r2SCAN+rVV10 predicts that C4H5CdN3O6 in P21/c has an exfoliation energy without layer relaxation of 61.4 meV Å⁻², a layer-to-layer distance in the crystal of 7.38 Å and a d_min (interlayer, atom to atom) of 1.64 Å.